Simulation summary

Task: estimate the r²SCAN result for Ni4Pr3Ge4 (space group Immm).
Answer: Tc for a Coulomb pseudopotential of 0.10 with 4f moments neglected 3.9 K and Tc for a Coulomb pseudopotential of 0.16 with 4f moments neglected 1.8 K